With r²SCAN, we obtain for F12 K6 Pt1 (R-3) a unit cell volume (hexagonal axes) of 1080 Å³ and a number of formula units Z of 3.
With r²SCAN, we obtain for Li7NbO6 (R3) a cell volume V (hexagonal axes) of 385.6 Å³ and a number of formula units Z of 3.